DFT results

diaspore (HAlO$_{2}$) in Pnma, No. 62; r²SCAN; unit cell volume 117.7 Å³; number of atoms in the cell 16